DFT results

| crystal | symmetry | theory | result |
|---|---|---|---|
| TiSiP | P4/nmm | HSE06 | unit-cell volume (6 atoms) 86.65 Å³ |
| ScPdGa | Pnma | r2SCAN | unit-cell volume (12 atoms) 206.9 Å³ |
| MgZnSn₂P₄O₁₆ | C2/m | PBEsol | unit-cell volume 554.2 Å³; number of formula units Z 2 |
| Cd₃PbSe₄ | R3m | r2SCAN | unit-cell volume (hexagonal axes) 749.3 Å³; number of atoms in the cell 24; volume per atom 31.22 Å³ |
| LiLuZn | P6̄2m | HISS | unit-cell volume (Z = 3) 186.9 Å³ |
| Sr₂CaAu₃Si₆ | C2/m | HSE06 | unit-cell volume (Z = 2) 509.0 Å³; volume per atom 21.21 Å³ |
| BeCoAlO₄ | Pnma | r2SCAN | unit-cell volume 227.4 Å³; number of formula units Z 4 |
| ZrHfPtSe₆ | R3 | rev-vdW-DF2 | unit-cell volume (hexagonal axes) 649.1 Å³; number of atoms in the cell 27; volume per atom 24.04 Å³ |
| NbRu₃Ni₂Al₄ | Amm2 | PBEsol | unit-cell volume (Z = 2) 263.7 Å³ |
| ScIr2RhB2 | Cmmm | PBEsol | unit-cell volume 151.3 Å³; number of formula units Z 2 |
| CoNiAs₄ | P2₁/c | r2SCAN | unit-cell volume (Z = 2) 190.1 Å³ |
| Cs₂NbI₆ | Fm3̄m | PET-OMAD-S (machine-learned potential) | unit-cell volume (Z = 4) 1444 Å³ |
| Li8Hg2In | R-3m | r2SCAN | unit-cell volume (hexagonal axes) 586.4 Å³; number of atoms in the cell 33; volume per atom 17.77 Å³ |
| AgAu₃S₂ | C2/m | PBE | unit-cell volume (Z = 4) 557.2 Å³ |
| V2Ti4C3N3 | P3m1 | r2SCAN+rVV10 | unit-cell volume (12 atoms) 116.4 Å³; volume per atom 9.696 Å³ |
| Mg₄₈Si₃₄O₈₅(OH)₆₂ | Pm | r2SCAN+D3 | unit-cell volume 2861 Å³; number of atoms in the cell 291; volume per atom 9.830 Å³ |
| Au4As4Se3S | P1 | HSE06+D3 | unit-cell volume 276.4 Å³; number of formula units Z 1 |
| Cu₂SnBr₆ | R3̄ | HSE06 | unit-cell volume (hexagonal axes) 850.8 Å³; number of atoms in the cell 27 |
| CaC2-type barium peroxide | - | PET-MAD-S 1.6+D3(BJ) (machine-learned potential) | unit-cell volume 97.76 Å³; number of formula units Z 2 |
| calcium hafnate (CaHfO₃) | Cmcm | r2SCANh | unit-cell volume (20 atoms) 247.8 Å³; volume per atom 12.39 Å³ |
| KNa₂Bi | Pmmn | PET-MAD-S 1.6 (machine-learned potential) | unit-cell volume 281.7 Å³; number of formula units Z 2 |
| nickel trialuminide (NiAl₃) | Pmmm | PBEsol | unit-cell volume 55.44 Å³; number of formula units Z 1 |
| GaAl₂BN₄ | I4̄ | TM | unit-cell volume 149.9 Å³; number of formula units Z 2 |
| Ni₂WO₆ | P312 | r2SCAN+U | unit-cell volume (Z = 1) 91.53 Å³ |